* half-Heusler SnAuSc, Tm$_{\mathrm{Sc}}$, defect formation energy minimized over growth conditions: r2SCAN with HSE06 band edges formation energy with the Fermi level at midgap 0.12 eV
* CuErS$_2$ [#62], P$_{\mathrm{S}}$, 4c site (0.46, 0.25, 0.74), most favorable growth conditions for this defect: r2SCAN with HSE06 band edges formation energy with the Fermi level at midgap 1.00 eV
* Bi2WO6 [Aea2], O vacancy, site 8b at 0.23 0.25 0.71, in the growth that favours it most: r2SCAN with HSE06 band edges (remark: further charges may be stable; By its imaginary polar vibration the perfect crystal would distort at 0 K, and these numbers are for the undistorted form) formation energy with the Fermi level at midgap -0.61 eV
* ScAgCaS$_3$ [#11], Fe$_{\mathrm{Sc}}$, defect formation energy minimized over growth conditions: r2SCAN with HSE06 band edges formation energy with the Fermi level at midgap 0.36 eV
* RuFeTiSi [#216], P$_{\mathrm{Si}}$, defect formation energy minimized over growth conditions: r2SCAN with HSE06 band edges formation energy with the Fermi level at midgap 1.88 eV
* ordered GeSe$_{0.75}$S$_{0.25}$ [#2], N$_{\mathrm{Se}}$, 2i, frac. coords. 0.3 0.81 0.85, growth conditions minimizing the defect's E$_{form}$: r2SCAN+rVV10 with HSE06 band edges (remark: further charges may be stable) formation energy with the Fermi level at midgap 1.72 eV
* ordered Ba$_{1.5}$Ca$_{0.5}$Si [#72], Li$_{\mathrm{Ca}}$, defect formation energy minimized over growth conditions: r2SCAN with HSE06 band edges formation energy with the Fermi level at midgap 0.42 eV
* AlZn$_2$AgTe$_4$ [#121], V$_{\mathrm{Zn}}$, defect formation energy minimized over growth conditions: r2SCAN+rVV10 with HSE06 band edges formation energy with the Fermi level at midgap 0.23 eV
* silicon-I, Y$_{\mathrm{Si}}$, defect formation energy minimized over growth conditions: r2SCAN with HSE06 band edges formation energy with the Fermi level at midgap 4.06 eV
* titanium dioxide-II, V$_{\mathrm{Ti}}$, defect formation energy minimized over growth conditions: r2SCAN with HSE06 band edges formation energy with the Fermi level at midgap 3.49 eV
* CdAl4Sb4S [R3m], C on Sb's site, site 3a at 0 0 0.74, in the growth that favours it most: r2SCAN+rVV10 with HSE06 band edges formation energy with the Fermi level at midgap 2.06 eV
* Ba3(AsO4)2 [R-3m], O vacancy, site 18h at 0.16 0.84 0.57, in the growth that favours it most: r2SCAN with HSE06 band edges (remark: further charges may be stable) formation energy with the Fermi level at midgap 0.29 eV
* PtGeSe [#29], N$_{\mathrm{Se}}$, defect formation energy minimized over growth conditions: r2SCAN with HSE06 band edges formation energy with the Fermi level at midgap 3.71 eV
* RhSbP [#14], S$_{\mathrm{P}}$, defect formation energy minimized over growth conditions: r2SCAN with HSE06 band edges (remark: further charges may be stable) formation energy with the Fermi level at midgap 0.56 eV
* ordered Mg$_{0.4}$Cd$_{0.6}$Te$_{0.2}$S$_{0.8}$ [#119], Ho$_{\mathrm{Cd}}$, lattice site 2a (0 0 0), growth environment most favourable for its incorporation: r2SCAN+rVV10 with HSE06 band edges formation energy with the Fermi level at midgap 1.03 eV
* wurtzite boron phosphide, B$_{\mathrm{P}}$, defect formation energy minimized over growth conditions: r2SCAN with HSE06 band edges (remark: further charges may be stable) formation energy with the Fermi level at midgap 2.40 eV
* chalcopyrite BeSiP$_2$, Si$_{\mathrm{i}}$, defect formation energy minimized over growth conditions: r2SCAN with HSE06 band edges (remark: further charges may be stable) formation energy with the Fermi level at midgap 4.32 eV
* Ga$_5$As$_3$Se$_3$ [#25], O$_{\mathrm{As}}$, 1c site (0.5, 0, 0.25), most favorable growth conditions for this defect: r2SCAN+rVV10 with HSE06 band edges formation energy with the Fermi level at midgap 2.19 eV
* sodium triselenide (Na$_2$Se$_3$) [#62], As$_{\mathrm{Se}}$, 4c site (0.38, 0.25, 0.2), most favorable growth conditions for this defect: r2SCAN with HSE06 band edges formation energy with the Fermi level at midgap 0.94 eV
* stannite CdAg$_2$GeSe$_4$, Li$_{\mathrm{Cd}}$, defect formation energy minimized over growth conditions: r2SCAN+rVV10 with HSE06 band edges formation energy with the Fermi level at midgap 0.24 eV
* ordered CuAlTe$_{1.5}$S$_{0.5}$ [#5], Co$_{\mathrm{Cu}}$, defect formation energy minimized over growth conditions: r2SCAN+rVV10 with HSE06 band edges (remark: further charges may be stable) formation energy with the Fermi level at midgap 0.81 eV
* corundum-type Nb$_2$Mg$_4$O$_9$, Li$_{\mathrm{Mg}}$, Wyckoff position 4d (1/3, 2/3, 0.02), most favorable growth conditions for the defect: r2SCAN with HSE06 band edges (remark: further charges may be stable) formation energy with the Fermi level at midgap 0.33 eV
* CdCu$_2$SiTeSe$_3$ [#8], Cr$_{\mathrm{Cu}}$, defect formation energy minimized over growth conditions: r2SCAN with HSE06 band edges formation energy with the Fermi level at midgap 1.45 eV
* Mg2NF [I41/amd], N vacancy, in the growth that favours it most: r2SCAN with HSE06 band edges (remark: further charges may be stable) formation energy with the Fermi level at midgap 1.31 eV
* defect chalcopyrite zinc aluminum telluride, Li$_{\mathrm{Zn}}$, defect formation energy minimized over growth conditions: r2SCAN+rVV10 with HSE06 band edges formation energy with the Fermi level at midgap -0.10 eV
* InBiBa$_2$Se$_5$ [#36], N$_{\mathrm{Se}}$, lattice site 4a (0 0.04 0.63), growth environment most favourable for its incorporation: r2SCAN+rVV10 with HSE06 band edges (remark: further charges may be stable) formation energy with the Fermi level at midgap 3.26 eV
* wurtzite-stannite HgCu$_2$SiSe$_4$, N$_{\mathrm{Se}}$, lattice site 2a (0 0.29 0.84), growth environment most favourable for its incorporation: r2SCAN with HSE06 band edges formation energy with the Fermi level at midgap 2.82 eV
* Mg4HgS5 [R3m], Mg on Hg's site, in the growth that favours it most: r2SCAN with HSE06 band edges (remark: Its formation energy is below zero at every Fermi level, so either the crystal takes up this defect in bulk, or a competing phase that would limit it isn't listed) formation energy with the Fermi level at midgap -0.15 eV
* ordered CdSe$_{0.5}$S$_{0.5}$ [#115], Se$_{\mathrm{i}}$, defect formation energy minimized over growth conditions: r2SCAN+rVV10 with HSE06 band edges formation energy with the Fermi level at midgap 1.62 eV
* CuZn2InSe4 [I-42m], F on Se's site, in the growth that favours it most: r2SCAN with HSE06 band edges formation energy with the Fermi level at midgap 1.34 eV
* TlLi$_5$O$_4$ [#137], Mg$_{\mathrm{Li}}$, 8f site at (0.12, 0.88, 0.25), most favorable growth conditions for the defect: r2SCAN with HSE06 band edges (remark: further charges may be stable) formation energy with the Fermi level at midgap -0.02 eV
* K3Ge(OH)S3·H2O [P-1], F on S's site, site 2i at 0.16 0.89 0.74, in equilibrium with the phases into which the crystal would decompose: r2SCAN with HSE06 band edges formation energy with the Fermi level at midgap 1.17 eV